1. monoclinic AuRhS2 (gold rhodium sulfide) (C2/c, no. 15): r²SCAN vibrational free energy (50 K) 42 meV/atom, vibrational free energy (100 K) 38 meV/atom, vibrational free energy (200 K) 22 meV/atom, vibrational free energy (298 K) -4 meV/atom, vibrational free energy (600 K) -125 meV/atom, vibrational free energy (1000 K) -343 meV/atom
2. olivine FePO4 (Pnma): r2SCAN+U vibrational free energy (50 K) 92 meV/atom, vibrational free energy (100 K) 91 meV/atom, vibrational free energy (200 K) 84 meV/atom, vibrational free energy (298 K) 72 meV/atom, vibrational free energy (600 K) 2 meV/atom, vibrational free energy (1000 K) -141 meV/atom
3. Sr2CaP4 (Fdd2): r2SCAN+rVV10 vibrational free energy (50 K) 36 meV/atom, vibrational free energy (100 K) 33 meV/atom, vibrational free energy (200 K) 16 meV/atom, vibrational free energy (298 K) -11 meV/atom, vibrational free energy (600 K) -136 meV/atom, vibrational free energy (1000 K) -360 meV/atom
4. tetragonal NbCuGa2 intermetallic (P4/mmm, no. 123): r²SCAN vibrational free energy (50 K) 31 meV/atom, vibrational free energy (100 K) 27 meV/atom, vibrational free energy (200 K) 9 meV/atom, vibrational free energy (298 K) -19 meV/atom, vibrational free energy (600 K) -151 meV/atom, vibrational free energy (1000 K) -385 meV/atom
5. monoclinic ZrTe3 (zirconium tritelluride) (P2_1/m, no. 11): r2SCAN+rVV10 vibrational free energy (50 K) 21 meV/atom, vibrational free energy (100 K) 14 meV/atom, vibrational free energy (200 K) -12 meV/atom, vibrational free energy (298 K) -51 meV/atom, vibrational free energy (600 K) -212 meV/atom, vibrational free energy (1000 K) -487 meV/atom
6. hexagonal Ca10V3O12(PO4)3F2 (P-6, no. 174): r²SCAN vibrational free energy (50 K) 74 meV/atom, vibrational free energy (100 K) 73 meV/atom, vibrational free energy (200 K) 63 meV/atom, vibrational free energy (298 K) 46 meV/atom, vibrational free energy (600 K) -40 meV/atom, vibrational free energy (1000 K) -208 meV/atom
7. monoclinic BaCaSbF7 (P2_1/c, no. 14): r²SCAN vibrational free energy (50 K) 40 meV/atom, vibrational free energy (100 K) 36 meV/atom, vibrational free energy (200 K) 20 meV/atom, vibrational free energy (298 K) -6 meV/atom, vibrational free energy (600 K) -128 meV/atom, vibrational free energy (1000 K) -347 meV/atom
8. monoclinic RbZn(HSeO3)2Cl (P2/c, no. 13): r²SCAN vibrational free energy (50 K) 95 meV/atom, vibrational free energy (100 K) 92 meV/atom, vibrational free energy (200 K) 78 meV/atom, vibrational free energy (298 K) 57 meV/atom, vibrational free energy (600 K) -41 meV/atom, vibrational free energy (1000 K) -222 meV/atom
9. rosiaite (lead metaantimonate): r²SCAN vibrational free energy (50 K) 67 meV/atom, vibrational free energy (100 K) 64 meV/atom, vibrational free energy (200 K) 53 meV/atom, vibrational free energy (298 K) 34 meV/atom, vibrational free energy (600 K) -58 meV/atom, vibrational free energy (1000 K) -235 meV/atom
10. orthorhombic MnFeP: r²SCAN vibrational free energy (50 K) 50 meV/atom, vibrational free energy (100 K) 48 meV/atom, vibrational free energy (200 K) 38 meV/atom, vibrational free energy (298 K) 19 meV/atom, vibrational free energy (600 K) -79 meV/atom, vibrational free energy (1000 K) -267 meV/atom
11. tetragonal Zr3Ni4Bi2Sb2 (zirconium nickel bismuth antimonide) (I-42m, no. 121): r²SCAN vibrational free energy (50 K) 30 meV/atom, vibrational free energy (100 K) 26 meV/atom, vibrational free energy (200 K) 8 meV/atom, vibrational free energy (298 K) -22 meV/atom, vibrational free energy (600 K) -157 meV/atom, vibrational free energy (1000 K) -394 meV/atom
12. tetragonal Zr3Pd4Bi2Sb2 (zirconium palladium bismuth antimonide) (I-42m, no. 121): r²SCAN vibrational free energy (50 K) 25 meV/atom, vibrational free energy (100 K) 20 meV/atom, vibrational free energy (200 K) -2 meV/atom, vibrational free energy (298 K) -36 meV/atom, vibrational free energy (600 K) -183 meV/atom, vibrational free energy (1000 K) -438 meV/atom
13. monoclinic AlNbO4 (aluminum niobate) (C2/m, no. 12): r²SCAN vibrational free energy (50 K) 80 meV/atom, vibrational free energy (100 K) 79 meV/atom, vibrational free energy (200 K) 73 meV/atom, vibrational free energy (298 K) 61 meV/atom, vibrational free energy (600 K) -10 meV/atom, vibrational free energy (1000 K) -158 meV/atom
14. trigonal MoNiP8 (molybdenum nickel phosphide) (P-31c, no. 163): r²SCAN vibrational free energy (50 K) 55 meV/atom, vibrational free energy (100 K) 54 meV/atom, vibrational free energy (200 K) 45 meV/atom, vibrational free energy (298 K) 29 meV/atom, vibrational free energy (600 K) -61 meV/atom, vibrational free energy (1000 K) -238 meV/atom
15. orthorhombic Na2PtSe2 (sodium platinum selenide) (Cmc2_1, no. 36): r²SCAN vibrational free energy (50 K) 25 meV/atom, vibrational free energy (100 K) 20 meV/atom, vibrational free energy (200 K) -3 meV/atom, vibrational free energy (298 K) -38 meV/atom, vibrational free energy (600 K) -187 meV/atom, vibrational free energy (1000 K) -444 meV/atom
16. monoclinic Cu2CoSiO5 (C2/m, no. 12): r2SCAN+U vibrational free energy (50 K) 74 meV/atom, vibrational free energy (100 K) 72 meV/atom, vibrational free energy (200 K) 64 meV/atom, vibrational free energy (298 K) 48 meV/atom, vibrational free energy (600 K) -35 meV/atom, vibrational free energy (1000 K) -199 meV/atom